Computed values

[DFT (r2SCAN)] Pt₂MgSc₂ in Immm, no. 71: ε2 at 0.5 eV excluding the intraband (Drude) term = 31, ε2 at 0.75 eV excluding the intraband (Drude) term = 26, ε2 at 1 eV excluding the intraband (Drude) term = 28, ε2 at 1.25 eV excluding the intraband (Drude) term = 25, ε2 at 1.5 eV excluding the intraband (Drude) term = 19, ε2 at 2 eV excluding the intraband (Drude) term = 14
[PBEsol on HSE06 bands with spin–orbit coupling] CuBS₂ in I4̄2d, no. 122, negative charge carriers (e⁻): 300 K drift mobility = 820 cm²/(V s), weighted mobility μw at room temperature = 230 cm²/(V s), diffusivity D (T = 300 K) = 21 cm²/s, momentum relaxation time at room temperature = 200 fs, acoustic-mode share of the electrical resistance to the nearest 5 per cent = 30, conductivity mass (300 K) = 0.43 m₀
[DFT (r2SCAN)] NpRa₆O₈ in Fm3̄m, no. 225: formation enthalpy = -2.76 eV atom⁻¹
[DFT (r2SCAN)] CoNiZnAl in P4mm: ε2 at 3 eV excluding the intraband (Drude) term = 8.8, ε2 at 5 eV excluding the intraband (Drude) term = 12